First-principles data

Crystal  Symmetry  Theory  Lowest optical-branch frequency at the BZ center (negative for an imaginary mode) [1/cm]  Lattice thermal conductivity at 300 K, averaged over x, y and z [W/m-K]  300 K lattice thermal conductivity (LTC) transverse to the c axis [W/m-K]  Lattice thermal conductivity in the c direction at 300 K [W/m-K]  Lattice thermal conductivity (κxx + κyy + κzz)/3 at 300 K with one isotope per element [W/m-K]
sodium magnesium arsenide (NaMgAs)  P4/nmm, No. 129  DFT-PBEsol  88.95  2.344  2.782  1.468  2.389